Al1 B2 Fe1 O6 in No. 148 was studied in r²SCAN+U, where its formation energy equals -2.62 eV per atom.